DFT results

When scheelite CaWO4(112) on top of cubic Si(111), coincidence cell 2 is calculated with r2SCAN+rVV10, the shortest interatomic distance across the interface is 1.75 angstrom.